Computed values

Li$_8$Bi$_2$PdO$_{10}$ (#12); r²SCAN; single-crystal elastic constant C11 135 GPa; single-crystal elastic constant C12 45.5 GPa; single-crystal elastic constant C13 36.8 GPa; single-crystal elastic constant C22 204 GPa; single-crystal elastic constant C23 41.1 GPa; single-crystal elastic constant C33 166 GPa